DFT results

Crystal, Space group, System, Theory, Remark, Result
zirconium niobium germanide (Zr2Nb2Ge3), C2/m, "biaxial ε_∥ = +1.5%, (001) plane", DFT-LDA, -, computed band gap 0.00 eV
SrPtNi, Imma, -, HSE, -, density of states within about 0.2 eV of the Fermi level 0.431 states/eV per atom
NaCd(CO3)2, C2/c, -, r²SCAN, -, computed band gap 0.00 eV
HfZrPt intermetallic, Pnma, -, r²SCAN, -, plasma frequency 2.03 eV; rms Fermi velocity 2.22 ×10⁵ m/s; resistivity times mean free path 30.5 ×10⁻¹⁶ Ω m²; lowest plasma frequency 1.56 eV; highest plasma frequency 2.58 eV; resistivity times mean free path along best axis 21.2 ×10⁻¹⁶ Ω m²
Cu2CdSnSe2S2, Fmm2, -, r2SCAN+SOC, "The undoped crystal's own electrons and holes change the coefficient by 10 μV/K or more up to 10¹⁸ per cm³ at 300 K, up to 10¹⁹ at 600 K and up to 10²⁰ at 900 K, and the second set's often at heavier doping and lower temperature too. Those values, of which some even have their sign reversed, hang on the gap, and on giving electrons and holes the same relaxation time. r2SCAN usually makes a gap too narrow. HSE06 gives these bands a gap of 0.82 eV", "undoped Seebeck coefficient (c, 300 K) -258 μV/K; undoped Seebeck coefficient (c, 600 K) -134 μV/K; undoped Seebeck coefficient (c, 900 K) -103 μV/K"
MgZnO2, Pmc21, -, r²SCAN, -, elastic constant (C44) 46.7 GPa; elastic constant (C55) 46.5 GPa; elastic constant (C66) 44.9 GPa
KMoOCl4, P2_1/c, -, r2SCAN+U+rVV10, -, mean electron effective mass 13.00 m_e
Sr2PdIn8, P4/mmm, -, r²SCAN, -, width of hyperbolic range 0.00 eV; mean interband ε2 from 800 to 2500 nm 60
tantalum tungsten germanide (TaWGe), P-62m, -, r²SCAN, -, plasma frequency 2.56 eV; rms Fermi velocity 3.71 ×10⁵ m/s; resistivity times mean free path 29.0 ×10⁻¹⁶ Ω m²; lowest plasma frequency 2.08 eV; highest plasma frequency 3.33 eV; resistivity times mean free path along best axis 17.0 ×10⁻¹⁶ Ω m²
C4H4Mn3O10P2, P-1, -, r2SCAN+U+rVV10, -, elastic constant (C45) 0.3 GPa; elastic constant (C46) 6.5 GPa; elastic constant (C56) -5.4 GPa
zirconium ruthenium carbide (ZrRu3C), Pm-3m, -, r²SCAN, "metallic, and in good metals electrons carry most of the heat", electronic thermal conductivity by Wiedemann Franz at 300 K 64 W/(m K); bulk over shear modulus 1.66; longitudinal sound speed 7.07 km/s; transverse sound speed 4.09 km/s; mean sound speed 4.54 km/s; Debye temperature 567 K; minimum lattice thermal conductivity 1.5 W/(m K)
Sc4MgC2S, P-6m2, -, r²SCAN, -, interband ε2 (3 eV) 7.1; interband ε2 (5 eV) 7.6
CsRb2Tl3Br6, C2/m, -, r2SCAN+rVV10, -, mean Bader basin volume (Cs) 39.2 Å³; mean Bader basin volume (Rb) 29.6 Å³; mean Bader basin volume (Tl) 34.1 Å³; mean Bader basin volume (Br) 44.0 Å³
calcium copper sulfide (CaCu2S2), P-3m1, Li_Ca, HSE, -, transition level above valence band (0/-1) 0.07 eV; transition level below conduction band (0/-1) 2.35 eV
La5Ni2Al3 intermetallic, Cmcm, "(001) facet, top layer Ni, then La2Al2", r²SCAN, -, work function 3.10 eV
rubidium mercury palladium chloride (Rb2Hg2PdCl8), C2/m, -, r2SCAN+rVV10 shifted to the HSE06 gap, -, refractive index at long wavelengths 1.86; electronic permittivity 3.46; refractive index at 589 nm 1.90; birefringence at long wavelengths 0.210; birefringence at 589 nm 0.233; Abbe number 26
calcium copper silicide (Ca2Cu2Si), C2/c, -, r²SCAN, -, permittivity at 633 nm (ε1) -5.3; permittivity at 633 nm (ε2) 18
RaMnSbF, P4/nmm, -, HSE, -, computed least direct gap 1.63 eV; computed band gap with spin-orbit coupling 1.51 eV
Y2CTe, R-3m, -, r²SCAN, -, elastic constant (C11) 164 GPa; elastic constant (C12) 51.9 GPa; elastic constant (C13) 51.7 GPa; elastic constant (C33) 179 GPa; elastic constant (C44) 65.0 GPa; elastic constant (C14) 10.1 GPa
CuMg(SeO3)2, C2/m, -, r2SCAN+U, -, mean Bader basin volume (Cu) 11.4 Å³; mean Bader basin volume (Mg) 4.8 Å³; mean Bader basin volume (Se) 15.8 Å³; mean Bader basin volume (O) 14.7 Å³
GaPO4, P2_1, -, r²SCAN, -, hole mass (along b) 2.2 m_e
bismuth magnesium vanadium oxide (BiMgVO5), P2_1/c, Li_Mg, r2SCAN with HSE06 band edges, -, zero phonon line (electron capture at charge 0) 3.50 eV; relaxation energy (electron capture at charge 0) 1.39 eV; mean phonon energy (electron capture at charge 0) 49 meV; lower bound on the Huang Rhys factor (electron capture at charge 0) 28.5; classical barrier to nonradiative capture (electron capture at charge 0) 0.80 eV; emission peak if radiative (electron capture at charge 0) 2.11 eV
Cs6Ag3Ta2SbTe12, Cc, -, r2SCAN+rVV10, -, shear modulus 3 GPa; Young's modulus 9 GPa
barium vanadium oxide (Ba2V5O9), P4/mmm, "N_O (site 4 of 4), substitution level 1/18", r²SCAN, -, density of states within about 0.4 eV of the Fermi level 0.351 states/eV per atom
crystalline Pt3Ag on amorphous HfSiO4, -, -, r²SCAN, a learned potential made the glass, work function of the parted electrode 5.369 eV; unrelaxed work of separation 0.674 J/m²
RuCu5 intermetallic, C2/m, "(100) facet, 7.7 Å thick film", GGA-PBEsol, -, density of states within about 0.2 eV of the Fermi level 0.579 states/eV per atom
CaScMg6 intermetallic, P4/mmm, -, r²SCAN, -, states at the Fermi level per eV per atom of its element (Ca 3d) 0.97; states at the Fermi level per eV per atom of its element (Sc 3d) 2.01
AlPS4, I222, (013) facet, r2SCAN+rVV10, -, surface energy 0.13 J/m2
AgAl(SO4)2, C2/m, electrons, HSE06+SOC, -, Seebeck coefficient at 300 K (doping 1e+18 per cm³) -429 μV/K; Seebeck coefficient at 300 K (doping 1e+19 per cm³) -236 μV/K; Seebeck coefficient at 300 K (doping 1e+20 per cm³) -82 μV/K
alpha-GaN, -, Si_Ga–O_N complex, r²SCAN, -, binding energy (positive if they attract) (O_N(+1) + Si_Ga(+1) → O_N–Si_Ga(+2)) -0.75 eV
ZrAuZn2 intermetallic, F-43m, "(110) facet, 6.8 Å thick film", PET-OMat-S (machine-learned potential), -, surface energy 1.16 J/m2
Hf6TeSe3, Amm2, +1.5% biaxial (001) strain at constant perpendicular cell length, r2SCAN+D3(BJ), -, lowest optical phonon at the zone centre (negative if imaginary) 65.40 cm⁻¹